DFT results

## Ba$_{5}$Mo$_{2}$O$_{10}$ (Cc)
r²SCAN+U results
P$_{s}$: 14.4 μC/cm²
upper bound on the polarization switching barrier: 19.9 meV atom⁻¹

## trigonal NbBiBaO6 (P-31c)
r²SCAN results
high-frequency dielectric constant: 4.35
ε$_{ion}$: 14.0
refractive index (RI): 2.09
double refraction: 0.446
reflectance R (hν < E$_{g}$): 0.124
electronic polarisability: 18.8 Å³ per formula unit

## Sr2Ru5B4 (Fmmm)
r²SCAN results
distance between the nearest ruthenium and boron atoms: 2.11 Å
distance between the nearest strontium and boron atoms: 3.04 Å

## BaCaPb (Pnma)
r²SCAN + SOC results
remark: The undoped crystal's own electrons and holes change the coefficient by 10 μV/K or more up to 10¹⁹ per cm³ at 600 K and up to 10²⁰ at 900 K, and the second set's often at heavier doping and lower temperature too. Those values, of which some even have their sign reversed, hang on the gap, and on giving electrons and holes the same relaxation time. r2SCAN usually makes a gap too narrow
undoped a-axis Seebeck coefficient at 300 K: 258 uV/K
undoped a-axis Seebeck coefficient at 600 K: 108 uV/K
undoped a-axis Seebeck coefficient at 900 K: 37 uV/K
Seebeck tensor component S$_{bb}$ at 300 K without doping: -274 uV/K
Seebeck tensor component S$_{bb}$ at 600 K without doping: -160 uV/K
Seebeck tensor component S$_{bb}$ at 900 K without doping: -109 uV/K

## Ca$_{4}$SnS$_{5}$ (I4)
r²SCAN shifted to the HSE06 gap results
computed absorption onset energy minus bandgap: 0.22 eV
photon energy at which the direct absorption coefficient reaches 10 μm⁻¹: 2.34 eV
α$_{dir}$(589 nm): 0.00 per μm
maximum theoretical PV efficiency for a 0.5-micrometer-thick absorber (direct absorption only): 13.9 %

## CaHgCdF6 (P-6), interstitial H
the study of a defect in HSE06 (with r²SCAN+rVV10's lattice and size correction) results
E$_{f}$(H_i⁺, E$_{F}$ = E$_{VBM}$) from HSE06 referenced to H$_{2}$(g): -3.07 eV

## delafossite AgAlO2 (R-3m)
r²SCAN results
slope of E$_{g}$ versus pressure: 16.1 meV/GPa
computed change in band gap per unit volumetric strain: -2.76 eV
computed derivative of the smallest direct gap with respect to ln V: 0.65 eV
B: 172 GPa

## cadmium telluride (CdTe) (P6$_{4}$22), lithium-for-cadmium substitution
DD-RSH-CAM results
ε(0/−1) − E$_{v}$: 0.01 eV
E$_{c}$ − ε(0/−1): 1.12 eV
observed: CdTe (F-43m): defect level above the valence band 0.058 eV (for Li, acceptor), defect level above the valence band 57.8 meV (for Li, substitutional acceptor, photoluminescence)